Ti2SiGe in C2/m was studied in PET-OMAD-S (machine-learned potential), where its unit cell volume (8 atoms) equals 118.9 Å³.